Within r²SCAN, the calcium nickel rhodium boride CaNi$_2$RhB [P4/mmm] is found to have an energy above hull of 73 meV/atom, a cohesive energy of 4.96 eV/atom, a states at Fermi level of 0.10 per eV per atom, an unenhanced Sommerfeld coefficient of 1.20 mJ/(mol K²) and a density of 6.88 g/cm³.
Within GGA-PBEsol, Pd6SnPb [Fm-3m] is found to have a mean linear thermal expansion coefficient at 300 K of 12.56 10⁻⁶/K, a mean Grüneisen parameter at 300 K of 2.545, a heat capacity at constant pressure at 300 K of 199.92 J/(mol K) and an entropy at 298.15 K of 315.68 J/(mol K).
Am$_2$AuP$_2$O [C2/m] was studied in r²SCAN, where its cohesive energy equals 4.52 eV/atom, its states at Fermi level equals 0.67 per eV per atom, its unenhanced Sommerfeld coefficient equals 9.54 mJ/(mol K²), its density equals 10.66 g/cm³ and its formation energy with spin-orbit coupling equals -1.629 eV/atom.
V2Co3Ga3 [Immm] was studied in r²SCAN, where its energy above hull equals 103 meV/atom, its cohesive energy equals 4.21 eV/atom, its states at Fermi level equals 0.39 per eV per atom, its unenhanced Sommerfeld coefficient equals 7.44 mJ/(mol K²) and its density equals 8.36 g/cm³.
Within r2SCAN+U, szomolnokite (FeSO$_4$·H$_2$O) [C2/c] is found to have a vibrational entropy (50 K) of 9.9 J/(mol K), a vibrational entropy (100 K) of 36.9 J/(mol K), a vibrational entropy (200 K) of 90.9 J/(mol K), a vibrational entropy (298 K) of 136.8 J/(mol K), a vibrational entropy (600 K) of 243.9 J/(mol K) and a vibrational entropy (1000 K) of 338.4 J/(mol K).
Sr2AuAl [P21/m] was studied in r²SCAN, where its energy above hull equals 40 meV/atom, its states at Fermi level equals 0.64 per eV per atom, its unenhanced Sommerfeld coefficient equals 6.00 mJ/(mol K²) and its density equals 5.23 g/cm³.
Within PBEsol+DMFT, Ti$_2$Rh intermetallic [I4/mmm] is found to have an electronic heat capacity coefficient γ of 3.690 mJ/(mol K²). In experiments on Ti2Rh (phase not stated), the Sommerfeld coefficient is 4.74 mJ/(mol K²) (low-temperature specific heat).
amorphous arsenic-antimony-tellurium (35 at.% As, 12 at.% Sb and 53 at.% Te) was studied in r2SCAN+rVV10 (remark: a learned potential made the glass), where its vibrational entropy at 300 K equals 5.65 k_B per atom and its zero-point energy equals 20.3 meV/atom.